First-principles data

Calculations on monoclinic Y4GaTe2S [P2/m] with r2SCAN+rVV10 yield a Te 5s electron count per atom (filled states) of 1.6, a tellurium 5s band centre (filled states only, Fermi level at zero) of -12.40 eV, a Te 5p electron count per atom (filled states) of 4.5, a tellurium 5p band centre (filled states only, Fermi level at zero) of -4.01 eV, a S 3p electron count per atom (filled states) of 4.7 and a sulfur 3p band centre (filled states only, Fermi level at zero) of -5.13 eV.
Calculations on hexagonal Hf6RuSn2 [P-62m] with DFT (r2SCAN) yield a Sn 5p electron count per atom (filled states) of 3.0 and a tin 5p band centre (filled states only, Fermi level at zero) of -3.12 eV.
With DFT (r2SCAN), we obtain for trigonal KTlRhF6 [P312] a K 3p electron count per atom (filled states) of 6.0, an occupied K 3p band center relative to the valence band maximum of -11.81 eV, a Tl 6s electron count per atom (filled states) of 1.7, an occupied Tl 6s band center relative to the valence band maximum of -2.85 eV, a Tl 6p electron count per atom (filled states) of 0.4 and an occupied Tl 6p band center relative to the valence band maximum of -4.30 eV.
With DFT (r2SCAN), we obtain for orthorhombic SrPd3Al5 [Cmcm] a Pd 4d electron count per atom (filled states) of 9.4, a palladium 4d band centre (filled states only, Fermi level at zero) of -3.95 eV, an Al 3p electron count per atom (filled states) of 2.3 and an aluminum 3p band centre (filled states only, Fermi level at zero) of -3.37 eV.
Calculations on Sc2RuRh [Fm-3m] with DFT (r2SCAN) yield a Sc 3d electron count per atom (filled states) of 1.8, a scandium 3d band centre (filled states only, Fermi level at zero) of -2.09 eV, a Ru 4d electron count per atom (filled states) of 7.6, a ruthenium 4d band centre (filled states only, Fermi level at zero) of -1.75 eV, a Rh 4d electron count per atom (filled states) of 8.4 and a rhodium 4d band centre (filled states only, Fermi level at zero) of -2.56 eV.
With DFT (r2SCAN), we obtain for tetragonal CaPtAl5 [P4/mmm] a Pt 5d electron count per atom (filled states) of 9.0, a platinum 5d band centre (filled states only, Fermi level at zero) of -5.02 eV, an Al 3p electron count per atom (filled states) of 2.2 and an aluminum 3p band centre (filled states only, Fermi level at zero) of -3.48 eV.
With DFT (r2SCAN), we obtain for orthorhombic Li4Ca(BO3)2 [Pnnm] a B 2p electron count per atom (filled states) of 1.1, an occupied B 2p band center relative to the valence band maximum of -3.92 eV, an O 2p electron count per atom (filled states) of 5.2 and an occupied O 2p band center relative to the valence band maximum of -2.21 eV.
With DFT (r2SCAN), we obtain for cubic NaBC4N4 [Fd-3m] a B 2p electron count per atom (filled states) of 2.3, an occupied B 2p band center relative to the valence band maximum of -4.29 eV, a C 2p electron count per atom (filled states) of 2.5, an occupied C 2p band center relative to the valence band maximum of -1.50 eV, a N 2p electron count per atom (filled states) of 3.5 and an occupied N 2p band center relative to the valence band maximum of -0.66 eV.